DFT results

Crystal, Symmetry, Theory, Constant-volume heat capacity at 50 K [J/(mol K)], Constant-volume heat capacity at 100 K [J/(mol K)], Constant-volume heat capacity at 200 K [J/(mol K)], Constant-volume heat capacity at 298 K [J/(mol K)], Constant-volume heat capacity at 600 K [J/(mol K)], Constant-volume heat capacity at 1000 K [J/(mol K)]
YCrSeO6, "P-31c, trigonal", r²SCAN+U, 16.2, 52.2, 117.9, 159.3, 204.3, 216.9
maricite-type NaFePO4, -, r²SCAN+U, 16.8, 52.5, 97.3, 121.8, 154.7, 166.6
Ca2Hf3O8, "C2/m, monoclinic", r²SCAN, 39, 103, 202, 254, 303, 316
GaRhSe3, Pnma, r²SCAN+rVV10, 33.0, 75.0, 107.5, 116.5, 122.5, 124.0
Zr5Sb3As, "P63/mcm, hexagonal", r²SCAN, 71.1, 154.8, 202.5, 214.2, 222.3, 223.2
NaZr2(PO4)3, "R-3c, rhombohedral", r²SCAN, 56, 135, 238, 299, 389, 425
ScRu6P4, "P-6m2, hexagonal", r²SCAN, 41, 123, 212, 242, 266, 272
BaPr2ZnO5, "I4/mcm, tetragonal", r²SCAN, 44.1, 105.3, 167.4, 192.6, 215.1, 221.4
Rb3CoO2, "Pnma, orthorhombic", r²SCAN, 66.0, 104.4, 127.2, 136.2, 145.2, 148.2
Ba2Gd(CO3)2F3, "Pbcn, orthorhombic", r²SCAN, 59, 140, 217, 252, 305, 329
RhHg2, "P4/mmm, tetragonal", r²SCAN, 39.3, 60.3, 70.5, 72.9, 74.4, 74.7
ZrSi2O6, C2/c, r²SCAN, 17.1, 51.3, 108.0, 144.0, 193.5, 212.4
Zn3TeS2, "Cc, monoclinic", r²SCAN, 43.8, 89.4, 127.2, 138.6, 147.0, 148.8
HfPdAs, "P-62m, hexagonal", r²SCAN, 31.2, 54.9, 68.4, 72.0, 74.1, 74.7